At the hybrid DFT (HSE06) level, a random alloy of Hf0.259Zr0.741Se2 (P-3m1) shows a calculated band gap with spin-orbit coupling of 0.84 eV, a least direct gap at the points calculated of 1.89 eV and a calculated gap bowing of 0.08 eV.
At the r2SCAN0 level, orthorhombic Ge$_{3}$Se$_{3}$SnTe (No. 38) shows a calculated smallest direct gap of 1.173 eV and a median energy of the optical transitions of 2.591 eV.